{"compound": "tetragonal Mg2STe", "space_group": "I-42d, No. 122", "method": "DFT-LDA", "remark": "doubtful", "direction-averaged hole mass m_h (harmonic mean) [m₀]": 0.729}